First-principles data

Crystal; Space group; Method; Enthalpy of formation [eV atom⁻¹]; lab value
chalcopyrite ZnSnP₂; I4̄2d; HSEsol; -0.2; formation enthalpy -86.6 kJ/mol